{"formula": "Pd", "sg": "Fm-3m", "xc": "GGA-PBEsol", "unit-cell volume (4 atoms) [Å³]": 58.34}
{"formula": "ZrTe₃I₂O₁₈", "sg": "P3̄, No. 147", "xc": "r²SCAN", "unit-cell volume (Z = 1) [Å³]": 286.8}
{"formula": "Mg₂AgSn", "sg": "P2₁/m, No. 11", "xc": "r²SCAN", "unit-cell volume (8 atoms) [Å³]": 170.2}
{"formula": "ZnAg", "sg": "Fd3̄m, No. 227", "xc": "PET-MAD-S 1.6 (machine-learned potential)", "unit-cell volume [Å³]": 504.9, "number of formula units Z": 16}
{"formula": "In₄Ga₂As₃Sb₃", "sg": "Amm2, No. 38", "xc": "MACE-MPA-0 (machine-learned potential)", "unit-cell volume (Z = 2) [Å³]": 609.4}
{"formula": "LiScTe₂", "sg": "R3̄m, No. 166", "xc": "r²SCAN-L", "unit-cell volume (hexagonal axes, Z = 3) [Å³]": 310.8, "volume per atom [Å³]": 25.90}
{"formula": "Ti2GeO6", "sg": "C222", "xc": "r²SCAN", "unit-cell volume (Z = 2) [Å³]": 338.7}
{"formula": "CoPt2Ni5", "sg": "Cmmm", "xc": "PET-OMat-S (machine-learned potential)", "unit-cell volume (Z = 2) [Å³]": 193.8}
{"formula": "Ti₂GaAl", "sg": "Pmmm, No. 47", "xc": "GGA-PBEsol", "unit-cell volume [Å³]": 61.63, "number of formula units Z": 1, "volume per atom [Å³]": 15.41}
{"formula": "GaAlN₂", "sg": "P3m1, No. 156", "xc": "DFT-LDA", "unit-cell volume [Å³]": 42.74, "number of formula units Z": 1}
{"formula": "HfTiSi₂", "sg": "Pmc2₁, No. 26", "xc": "SevenNet-0 (machine-learned potential)", "unit-cell volume [Å³]": 129.6, "number of formula units Z": 2}
{"formula": "LiYbGa", "sg": "P6̄m2, No. 187", "xc": "r²SCAN", "unit-cell volume (Z = 3) [Å³]": 190.0}
{"formula": "TaMoC₂", "sg": "R3̄m, No. 166", "xc": "r²SCAN", "unit-cell volume (hexagonal axes) [Å³]": 128.9, "number of atoms in the cell": 12}
{"formula": "Cd₂MgS₃", "sg": "P6₃mc, No. 186", "xc": "PET-MAD-S 1.6 (machine-learned potential)", "unit-cell volume (12 atoms) [Å³]": 293.5, "volume per atom [Å³]": 24.46}
{"formula": "wurtzite-stannite Cu₂HgSiSe₄", "xc": "r²SCAN", "unit-cell volume [Å³]": 360.5, "number of atoms in the cell": 16, "volume per atom [Å³]": 22.53}
{"formula": "HfLi₃AuHg", "sg": "P3m1, No. 156", "xc": "r²SCAN", "unit-cell volume [Å³]": 110.0, "number of formula units Z": 1}
{"formula": "Sr₃AgSn₃", "sg": "C2/m, No. 12", "xc": "GGA-PBEsol", "unit-cell volume [Å³]": 852.3, "number of atoms in the cell": 28, "volume per atom [Å³]": 30.44}
{"formula": "Na₅Ca₇Co₄N₁₂", "sg": "Pm, No. 6", "xc": "GGA-PBEsol", "unit-cell volume (Z = 1) [Å³]": 404.9}
{"formula": "Al2Si2O7", "sg": "Fdd2", "xc": "r²SCAN", "unit-cell volume [Å³]": 909.0, "number of formula units Z": 8}
{"formula": "phosphorus mononitride", "sg": "C2/m, No. 12", "xc": "rev-vdW-DF2", "unit-cell volume (8 atoms) [Å³]": 161.6}
{"formula": "Mg4NSbI2", "sg": "I-4m2", "xc": "GGA-PBEsol", "unit-cell volume (16 atoms) [Å³]": 373.3}
{"formula": "GeZnO2", "sg": "P4/nmm", "xc": "GGA-PBEsol", "unit-cell volume (8 atoms) [Å³]": 116.7, "volume per atom [Å³]": 14.59}
{"formula": "Ba2Sr3O(O2)4", "sg": "C2", "xc": "r²SCAN", "unit-cell volume [Å³]": 439.0, "number of formula units Z": 2}
{"formula": "Pd7Tl", "sg": "Fm-3m", "xc": "OFR2", "unit-cell volume [Å³]": 492.6, "number of formula units Z": 4}
{"formula": "Hf₃WN₆", "sg": "Pna2₁, No. 33", "xc": "r²SCAN", "unit-cell volume (40 atoms) [Å³]": 500.4}
{"formula": "La₃SeI₇", "sg": "P3m1, No. 156", "xc": "r²SCAN+rVV10", "unit-cell volume [Å³]": 493.6, "number of formula units Z": 1, "volume per atom [Å³]": 44.87}
{"formula": "InSbSTe2", "sg": "R3m", "xc": "optB88-vdW", "unit-cell volume (hexagonal axes, Z = 3) [Å³]": 457.4, "volume per atom [Å³]": 30.49}
{"formula": "CdNiO₂", "sg": "R3̄m, No. 166", "xc": "CHGNet 0.3.0 (machine-learned potential)", "unit-cell volume (hexagonal axes) [Å³]": 137.9, "number of formula units Z": 3}
{"formula": "W2V2Ge3Si5", "sg": "Pm", "xc": "GGA-PBEsol", "unit-cell volume [Å³]": 162.5, "number of atoms in the cell": 12}
{"formula": "Pd₂Ni₂SiGe₃", "sg": "Pm, No. 6", "xc": "r²SCAN", "unit-cell volume [Å³]": 115.4, "number of formula units Z": 1, "volume per atom [Å³]": 14.42}
{"formula": "Fe5W3", "sg": "R32", "xc": "HSE", "unit-cell volume (hexagonal axes, Z = 3) [Å³]": 330.1}
{"formula": "Sr₂NbTiO₆", "sg": "P4/mmm, No. 123", "xc": "RPBE", "unit-cell volume (10 atoms) [Å³]": 131.1}